First-principles data

At the DFT-r2SCAN level, LiCu<sub>3</sub>AlSbO<sub>6</sub>(10-10) [P6<sub>3</sub>22] shows a surface ionization energy of 4.65 eV.

According to DFT-r2SCAN, Ni<sub>5</sub>ZnGa<sub>4</sub> [P4/mmm] has a shear modulus of 46.8 GPa, a Young's modulus of 129 GPa, a Poisson ratio of 0.38, a density of 8.93 g/cm³, a hydrostatic bulk modulus of 175 GPa and a universal anisotropy index of 7.8.

According to DFT-HSE06, V<sub>Ge</sub><sup>0</sup> (site 3 of 3) in Ca<sub>2</sub>Cu<sub>3</sub>ZnGe<sub>4</sub> [P-4m2] (30-atom cell) has a density of states within about 0.4 eV of the Fermi level of 0.331 states/eV per atom.

According to r2SCAN+U, trivanadium heptoxide [C2/c] has an elastic constant (C11) of 121 GPa, an elastic constant (C12) of 43.8 GPa, an elastic constant (C13) of 37.6 GPa, an elastic constant (C22) of 281 GPa, an elastic constant (C23) of 62.8 GPa and an elastic constant (C33) of 142 GPa.